Simulation summary

Crystal & Symmetry & Method & Calculated E$_{gap}$ with SO coupling [eV] \\
\hline
La$_{5}$BiSb$_{4}$ & R$\bar{3}$m & hybrid DFT (HSE06) & 0.00 \\